According to r2SCAN+U, CsCr$_{3}$F$_{9}$ in No. 191 has a magnetization M of 0.8 Bohr magnetons per atom.

At the r2SCAN+U level, BaCoPtO$_{4}$ in No. 146 shows a calculated smallest valence-to-conduction band separation at the same k-point of 1.64 eV.